First-principles data

| crystal | symmetry | theory | remark | result |
|---|---|---|---|---|
| rock-salt ScSb | - | PET-MAD-S 1.6 (machine-learned potential) | - | conventional cell volume 204.8 Å³; number of atoms in the cell 8 |
| Ga1 La1 O3 | Imma, No. 74 | SevenNet-l3i5 (machine-learned potential) | - | conventional cell volume 243.4 Å³; number of atoms in the cell 20; volume per atom 12.17 Å³ |
| AgGeNO | Pmc21 | r²SCAN | - | conventional cell volume 119.0 Å³; number of atoms in the cell 8 |
| B2 Fe1 W2 | P4/mbm, No. 127 | r²SCAN | - | conventional cell volume 105.1 Å³; number of atoms in the cell 10 |
| Cd3 Hg1 Te5 Zn1 | Cm, No. 8 | Stillinger-Weber (force field) | - | conventional cell volume (20 atoms) 654.4 Å³ |
| Ge1 O8 Zr3 | P-4m2, No. 115 | PBEsol | - | conventional cell volume 130.6 Å³; number of formula units Z 1 |
| CaGaAlS4 | P4/nbm | BLYP | - | conventional cell volume (14 atoms) 336.2 Å³ |
| α-Fe | - | rev-vdW-DF2 | - | conventional cell volume 22.12 Å³; number of atoms in the cell 2 |
| Mg1 Se1 Te2 Zn2 | P3m1, No. 156 | r²SCAN | - | conventional cell volume 169.0 Å³; number of atoms in the cell 6 |
| Cu1 In23 S48 Sb8 | Pm, No. 6 | HSEsol | - | conventional cell volume 1819 Å³; number of formula units Z 1; volume per atom 22.74 Å³ |
| Fe2 Pd1 | P-3m1, No. 164 | MACE-MPA-0 (machine-learned potential) | - | conventional cell volume (6 atoms) 80.39 Å³; volume per atom 13.40 Å³ |
| PdFe3CuNi2 | P1 | MACE-MPA-0 (machine-learned potential) | - | conventional cell volume 86.16 Å³; number of formula units Z 1 |
| I1 In1 | Cmcm, No. 63 | rev-vdW-DF2 | - | conventional cell volume (8 atoms) 295.9 Å³ |
| Cd2 Cs2 O1 Se2 | C2/m, No. 12 | HSE06 | - | conventional cell volume 420.6 Å³; number of atoms in the cell 14 |
| PdCu2AuSn2 | I4mm | PBE | - | conventional cell volume 215.4 Å³; number of atoms in the cell 12 |
| S3 Sr1 | P-42_1m, No. 113 | vdW-DF3-opt2 | - | conventional cell volume (8 atoms) 174.0 Å³ |
| orthorhombic SiS2 | - | PBEsol+D3 | doubtful: it relaxed to a cell whose proportions differ from the given one's by over 8% | conventional cell volume (Z = 4) 273.5 Å³ |
| Al1 Hf2 O3 | P-1, No. 2 | r²SCAN | - | conventional cell volume (72 atoms) 952.6 Å³; volume per atom 13.23 Å³ |
| H2 I4 Nd1 Pr1 | P-6m2, No. 187 | r2SCAN+rVV10 | - | conventional cell volume (Z = 1) 229.9 Å³; volume per atom 28.74 Å³ |
| Ga1 In2 O6 Sc1 | P-6m2, No. 187 | r²SCAN | - | conventional cell volume 121.6 Å³; number of atoms in the cell 10 |
| C15 HfCo2 | Fd-3m, No. 227 | vdW-DF3-opt2 | - | conventional cell volume 314.6 Å³; number of formula units Z 8 |
| RbSrPO4 | Pnma | r²SCAN | - | conventional cell volume (28 atoms) 411.6 Å³; volume per atom 14.70 Å³ |
| Co3GeSi5 | P4/nmm | r²SCAN | - | conventional cell volume 230.6 Å³; number of formula units Z 2 |
| Al1 Ga1 N2 | P3m1, No. 156 | SevenNet-l3i5 (machine-learned potential) | - | conventional cell volume 44.67 Å³; number of formula units Z 1; volume per atom 11.17 Å³ |